Simulation summary

According to r²SCAN, hexagonal tripotassium bismuthide [No. 194] has a unit cell volume of 345.3 Å³, a number of formula units Z of 2 and a volume per atom of 43.16 Å³.